First-principles data

With MACE-MPA-0 (machine-learned potential), we obtain for ordered Ta0.5Nb0.5C [C2/m] a volume of the unit cell (16 atoms) of 181.1 Å³.

Calculations on AsCu6P [P4/mmm] with GGA-PBE yield a volume of the unit cell of 101.2 Å³, a number of formula units Z of 1 and a volume per atom of 12.65 Å³.

With r2SCAN+rVV10, we obtain for chalcopyrite LiInTe2 [I-42d] a volume of the unit cell of 522.6 Å³, a number of atoms in the cell of 16 and a volume per atom of 32.66 Å³.

Calculations on AlF2H4Lu [I4/mmm] with HSE yield a volume of the unit cell of 223.3 Å³ and a number of atoms in the cell of 16.